Formula; Symmetry; Case; Method; Result
L12 Fe3Ga; Pm-3m; (111) surface; the study of adsorption in BEEF-vdW (on RPBE's structures); spread of the adsorption energy of O over BEEF-vdW's ensemble 0.20 eV
Pd₁₄FeW; P4/mmm; -; r²SCAN; states at the Fermi level 0.89 per eV per atom